Calculated properties

1. monoclinic AgCuGeSe3 in #9: PBEsol formation enthalpy -0.18 eV atom⁻¹
2. tetragonal GeHoTi in #129: r²SCAN formation enthalpy -0.81 eV atom⁻¹
3. rhombohedral Cl8RbTlV2 in #148: r2SCAN+U+rVV10 formation enthalpy -1.51 eV atom⁻¹
4. orthorhombic P2VW in #44: PET-MAD-S 1.6 (machine-learned potential) formation enthalpy -0.66 eV atom⁻¹
5. SnCd6Se5Te2 in R3m: PBEsol formation enthalpy -0.43 eV atom⁻¹
6. monoclinic Rb3ScTe6Tm2 in #12: r2SCAN+rVV10 formation enthalpy -1.57 eV atom⁻¹
7. tetragonal LaMnNSi in #129, FM state: r²SCAN (remark: doubtful) formation enthalpy -1.01 eV atom⁻¹
8. orthorhombic Al5IrPdSr in #44: r²SCAN formation enthalpy -0.70 eV atom⁻¹